DFT results

WSSe [P3m1, No. 156] by rev-vdW-DF2 → atomic volume 19 Å3/atom
nickel ruthenium arsenide (NiRuAs4) [P2/m, No. 10] by DFT-r2SCAN → bulk modulus K 133 GPa
C8H8Cd2N16 [P21/c, No. 14] by r2SCAN + spin-orbit coupling → valence-band spin splitting 0.00 meV, linear-in-k valence-band spin-splitting parameter 0.00 eV Å, CB spin splitting 0.00 meV, spin-splitting coefficient α for conduction electrons 0.00 eV Å
cubic PbTe(100)/rock-salt CdO(100) heterostructure by r2SCAN+rVV10 with HSE06 band edges → valence band lineup (PbTe measured from CdO) 1.28 eV, conduction band lineup (PbTe measured from CdO) 0.790 eV
film of body-centered tetragonal In(101) on rhombohedral NiTiO3(0001) by r2SCAN+rVV10 with HSE06 band edges (remark: this method failed a lab check: a barrier's change between two metals on one substrate) → Schottky barrier Φ_n 1.11 eV, Schottky barrier Φ_p 3.05 eV
magnesium gallium tin nitride (MgGa2SnN4) [I-42m, No. 121] by DFT (LDA) → hole conductivity effective mass (directional harmonic mean) 0.369 m₀
Fe4Pt3Ga [I4/mmm] by DFT-r2SCAN → largest atomic magnetic moment 3.14 μ_B, J_s 1.36 T, abs((N_↑ − N_↓)/(N_↑ + N_↓)) at E_F 61 %, ferromagnetic stabilization energy relative to the lowest competing magnetic order 67 meV per magnetic atom
copper zinc oxide (Cu2ZnO4) [I41/amd, No. 141], (001) surface plane by r2SCAN+U → VBM depth below vacuum 6.9 eV
Pa2Rb3H2O5 [I4/mmm, No. 139] by DFT-r2SCAN → J_s 0.050 T, spin polarization ratio at the Fermi level 100 %
Y2PtTe, (11-20) film, about 12 Å thick (on the ordered crystal's own axes), with Ni for the outermost Pt by DFT-HSE06 → vacuum work function 3.2 eV
C10H18N4O3 [Cmcm, No. 63] by r2SCAN+rVV10 → energy above the convex hull 180 meV/atom, cohesive energy (E_coh) 4.46 eV per atom, density ρ 1.43 g/cm³
Rb4AuBrCl2 [I4/mmm] by r2SCAN+rVV10 → energy above the convex hull 45 meV/atom, cohesive energy (E_coh) 3.06 eV per atom, density ρ 3.80 g/cm³, E_form (SOC) -1.639 eV per atom
Ge4Sn2S3Te3 [P3m1, No. 156] by B1WC → calculated direct gap E_g,dir 0.986 eV
intermetallic HfCr2Al5 [C2/m, No. 12] by DFT-HSE06 → density of states within about 0.4 eV of the Fermi energy 0.356 states/eV per atom
La5GaSe8 [I-4] by r2SCAN+rVV10 → vibrational free energy F_vib at T = 50 K 20 meV/atom, vibrational free energy F_vib at T = 100 K 14 meV/atom, vibrational free energy F_vib at T = 200 K -12 meV/atom, vibrational free energy F_vib at T = 298 K -50 meV/atom, vibrational free energy F_vib at T = 600 K -211 meV/atom, vibrational free energy F_vib at T = 1000 K -484 meV/atom
intermetallic MgMoAu2 [P4/mmm, No. 123] by PET-OMAD-S (machine-learned potential) → lowest Γ-point phonon frequency excluding acoustic modes (imaginary reported as negative) 79.25 1/cm
InAs/Al0.625Ga0.375As0.25Sb0.75 interface (substrate: InAs0.6875P0.3125(001)) by HSE06 + spin-orbit coupling → conduction band lineup (Al0.625Ga0.375As0.25Sb0.75 measured from InAs) 1.336 eV, valence band lineup (InAs measured from Al0.625Ga0.375As0.25Sb0.75) -0.220 eV, calculated band gap of InAs 0.310 eV, calculated band gap of Al0.625Ga0.375As0.25Sb0.75 1.426 eV
Ga2GeSe [I-42d, No. 122], point defect N_Ge, in the growth environment that most promotes this defect by r2SCAN with HSE06 band edges → defect formation energy of the +1 charge state for E_F at the valence band edge 1.28 eV, defect formation energy of the -1 charge state for E_F at the valence band edge 3.23 eV
C49 TiSi2 by vdW-DF2 → density of states within about 0.2 eV of the Fermi energy 0.293 states/eV per atom
tetragonal TiSrO3 [I4/mcm, No. 140], point defect H_i, in the growth environment that most promotes this defect by r2SCAN with HSE06 band edges (remark: By its imaginary polar vibration the perfect crystal would distort at 0 K, and these numbers are for the undistorted form) → defect formation energy of the +1 charge state for E_F at the valence band edge -1.23 eV, defect formation energy of the 0 charge state for E_F at the valence band edge 2.15 eV
cesium neptunium tin selenide (Cs2Np2SnSe6) [C2/m, No. 12] by DFT-HSE06 → calculated band-gap energy 1.4 eV
intermetallic NiAuBi3 [P21/m, No. 11] by r2SCAN+rVV10 → unscreened Drude plasma energy 4.42 eV, lowest principal unscreened plasma frequency 3.89 eV, lowest-energy plasmon 13.53 eV, localised surface plasmon Q factor (−ε_1/ε_2) for 633 nm light 0.20, solar absorptance of an opaque sample 35 %, luminous transmittance of a 10 nm thick film 17 %
Ag2POF5 [Imm2, No. 44] by DFT-r2SCAN → lowest Γ-point phonon frequency excluding acoustic modes (imaginary reported as negative) -53.19 1/cm
Ag3AsF6Cl2 [C2/m, No. 12] by DFT-r2SCAN → electron effective mass at 24° from [101] 0.43 m₀, electron effective mass m_e* along the b direction 0.51 m₀, electron effective mass at 28° from [10−1] 0.64 m₀
AgTiS2O8 [C2/m, No. 12] by r2SCAN+U → second-order elastic constant C11 88.6 GPa, second-order elastic constant C12 47.2 GPa, second-order elastic constant C13 27.5 GPa, second-order elastic constant C22 155 GPa, second-order elastic constant C23 43.9 GPa, second-order elastic constant C33 50.1 GPa
intermetallic Pd3Pt [I4/mmm, No. 139], lattice parameters set to Rh3Pt values by DFT-r2SCAN → bulk resistivity at room temperature 10 μΩ·cm
titanium ruthenium phosphide (TiRuP) [P-62m, No. 189] by DFT-r2SCAN → vibrational free energy F_vib at T = 50 K 43 meV/atom, vibrational free energy F_vib at T = 100 K 41 meV/atom, vibrational free energy F_vib at T = 200 K 28 meV/atom, vibrational free energy F_vib at T = 298 K 5 meV/atom, vibrational free energy F_vib at T = 600 K -105 meV/atom, vibrational free energy F_vib at T = 1000 K -310 meV/atom
OsO3F2 [P21/c] by r2SCAN+rVV10 and r2SCAN → frequency ω of the strongest infrared-active mode 993 1/cm, IR intensity of the most intense mode 321 km/mol, total intensity of the IR-active modes 1491 km/mol, highest LO frequency of the IR-active modes 1035 1/cm
intermetallic Ti2VAu [P42/mmc, No. 131] by TPSS → density of states within about 0.2 eV of the Fermi energy 0.812 states/eV per atom
lutetium molybdenum oxide (Lu2Mo3O12) [C2/c, No. 15] by DFT-r2SCAN → electron effective mass for density of states calculations 4.0 m₀, effective density of states at the conduction band edge at 300 K 2e+20 cm^-3, gap to the next-higher conduction band 0.00 eV, hole effective mass 5.2 m₀, hole DOS effective mass 7.0 m₀, effective density of states at the valence band edge at 300 K 4.7e+20 cm^-3
Li2CoSnO4 [C2] by r2SCAN+U → net magnetization 0.0 Bohr magnetons per atom
AgNCO [P21/m, No. 11], 4.5 GPa by rev-vdW-DF2 (remark: doubtful) → effective mass of electrons 1.53 m₀